Computed values

With PBEsol, we obtain for V4Sn3GeH4 in P-6m2 a cell volume of 142.1 Å³ and a number of formula units Z of 1.